According to HSE06, SnMgCuLiS4 (I-4) has a volume of the unit cell (16 atoms) of 344.6 Å³ and a volume per atom of 21.54 Å³. According to GGA-PBEsol, VCaO3 (R-3c) has a conventional cell volume (hexagonal axes, Z = 6) of 314.4 Å³. According to r²SCANh, NdTiNbO6 (P21/c) has a volume of the unit cell of 443.9 Å³ and a number of formula units Z of 4. At the OFR2 level, PbBi2S4 (Pnma) shows a volume of the conventional unit cell (Z = 4) of 689.1 Å³. According to LDA, AlCoMn6 (P4/mmm) (remark: doubtful) has a volume of the unit cell of 84.28 Å³ and a number of atoms in the cell of 8. At the r²SCAN+rVV10 level, Rb2Te (P6_3/m) shows a unit cell volume of 938.9 Å³ and a number of atoms in the cell of 18. According to r²SCAN, TiPrN2 (Pmmn) has a cell volume V (8 atoms) of 109.4 Å³. According to HSE06, NbRuZn2 (P4/mmm) has a unit cell volume (4 atoms) of 59.28 Å³. According to GGA-PBEsol, Pb2STe (P4/mmm) has a unit cell volume of 119.3 Å³ and a number of formula units Z of 1. According to r²SCAN, FeOsBaO6 (P312) has a cell volume V of 128.3 Å³ and a number of atoms in the cell of 9. According to OFR2, BiRu2Mn (Fm-3m) has a unit cell volume (16 atoms) of 249.9 Å³. At the LDA level, Ga3InP2Sb2 (P-4m2) shows a unit cell volume (8 atoms) of 198.6 Å³.